DFT-r2SCAN predicts that ErV2Al20 [#227] has a Vzz at the Er nucleus of 0.00 ×10²¹ V/m², a Vzz at the V nucleus of -2.44 ×10²¹ V/m², a vanadium electric field gradient (EFG) asymmetry parameter of 0.00, a magnitude of e²qQ/h at the V site of 3.06 MHz and a maximum vanadium nuclear quadrupole resonance (NQR) frequency of 0.656 MHz. DFT-r2SCAN gives Fe3GaC [R-3m] a Vzz at the Fe nucleus of -9.62 ×10²¹ V/m², an iron electric field gradient (EFG) asymmetry parameter of 0.18, a Vzz at the Ga nucleus of 2.32 ×10²¹ V/m², a gallium electric field gradient (EFG) asymmetry parameter of 0.00, a magnitude of e²qQ/h at the Ga site of 9.61 MHz and a maximum gallium nuclear quadrupole resonance (NQR) frequency of 4.80 MHz. DFT-r2SCAN predicts that La12AgIn3 [#123] has a Vzz at the Ag nucleus of 2.33 ×10²¹ V/m² and a silver electric field gradient (EFG) asymmetry parameter of 0.00. DFT-r2SCAN gives LaFeRuGe2 [#119] a Vzz at the La nucleus of -7.73 ×10²¹ V/m², a lanthanum electric field gradient (EFG) asymmetry parameter of 0.05, a magnitude of e²qQ/h at the La site of 38.5 MHz, a maximum lanthanum nuclear quadrupole resonance (NQR) frequency of 8.24 MHz, a Vzz at the Fe nucleus of -1.86 ×10²¹ V/m² and an iron electric field gradient (EFG) asymmetry parameter of 0.72. DFT-r2SCAN gives SrCuScSe3 [#62] a Vzz at the Sr nucleus of 3.48 ×10²¹ V/m², a strontium electric field gradient (EFG) asymmetry parameter of 0.04, a magnitude of e²qQ/h at the Sr site of 25.7 MHz, a maximum strontium nuclear quadrupole resonance (NQR) frequency of 4.28 MHz, a Vzz at the Cu nucleus of 1.07 ×10²¹ V/m² and a copper electric field gradient (EFG) asymmetry parameter of 0.00. DFT-r2SCAN gives Pd2ZrSi [Cmcm] a Vzz at the Pd nucleus of 3.48 ×10²¹ V/m², a palladium electric field gradient (EFG) asymmetry parameter of 0.83, a magnitude of e²qQ/h at the Pd site of 55.5 MHz, a maximum palladium nuclear quadrupole resonance (NQR) frequency of 15.1 MHz, a Vzz at the Zr nucleus of 3.72 ×10²¹ V/m² and a zirconium electric field gradient (EFG) asymmetry parameter of 0.43. DFT-r2SCAN gives Ba4InReO8 [Cmmm] a Vzz at the In nucleus of -15.1 ×10²¹ V/m², an indium electric field gradient (EFG) asymmetry parameter of 0.05, a magnitude of e²qQ/h at the In site of 282 MHz, a maximum indium nuclear quadrupole resonance (NQR) frequency of 46.9 MHz, a Vzz at the Re nucleus of -26.5 ×10²¹ V/m² and a rhenium electric field gradient (EFG) asymmetry parameter of 0.39. r²SCAN+rVV10 predicts that RbKTeSe4 [#8] has a Vzz at the Rb nucleus of -2.55 ×10²¹ V/m², a rubidium electric field gradient (EFG) asymmetry parameter of 0.54, a magnitude of e²qQ/h at the Rb site of 8.22 MHz, a maximum rubidium nuclear quadrupole resonance (NQR) frequency of 4.30 MHz, a Vzz at the K nucleus of -0.90 ×10²¹ V/m² and a potassium electric field gradient (EFG) asymmetry parameter of 0.48. DFT-r2SCAN gives Ca2Ag2In [#127] a Vzz at the In nucleus of 9.58 ×10²¹ V/m², an indium electric field gradient (EFG) asymmetry parameter of 0.00, a magnitude of e²qQ/h at the In site of 179 MHz and a maximum indium nuclear quadrupole resonance (NQR) frequency of 29.8 MHz. DFT-r2SCAN predicts that Rh6Zn5As [Immm] has a Vzz at the As nucleus of -2.64 ×10²¹ V/m², an arsenic electric field gradient (EFG) asymmetry parameter of 0.51, a magnitude of e²qQ/h at the As site of 19.9 MHz and a maximum arsenic nuclear quadrupole resonance (NQR) frequency of 10.4 MHz. DFT-r2SCAN gives Ni6ZnB3 [#36] a Vzz at the Zn nucleus of 6.39 ×10²¹ V/m², a zinc electric field gradient (EFG) asymmetry parameter of 0.38, a magnitude of e²qQ/h at the Zn site of 18.8 MHz and a maximum zinc nuclear quadrupole resonance (NQR) frequency of 5.50 MHz. r²SCAN+rVV10 gives NbSeCl [#160] a Vzz at the Nb nucleus of -1.49 ×10²¹ V/m², a niobium electric field gradient (EFG) asymmetry parameter of 0.00, a magnitude of e²qQ/h at the Nb site of 11.6 MHz, a maximum niobium nuclear quadrupole resonance (NQR) frequency of 1.93 MHz, a Vzz at the Se nucleus of -9.77 ×10²¹ V/m² and a selenium electric field gradient (EFG) asymmetry parameter of 0.00.